Computed values

According to r2SCAN meta-GGA, NiAlIO6 (space group P42nm, no. 102) has a calculated least direct gap of 1.46 eV and a calculated band gap with spin-orbit coupling of 1.38 eV.

At the r2SCAN + SOC level, BaLaCuSeS2 (space group Cmcm) shows a undoped carriers of each sign (900 K) of 1.1e+16 per cm³.